{"formula": "ordered AuBr0.25Cl0.75", "sg": "Pmm2", "xc": "HSE06", "theoretical band gap E_g [eV]": 2.69}